First-principles data

YNbS<sub>4</sub> (space group P2/c, no. 13), keeping the LaNbS<sub>4</sub> lattice
functional: r²SCAN
remark: without LO-TO splitting
maximum zone-center phonon frequency (no LO-TO splitting): 395 cm-1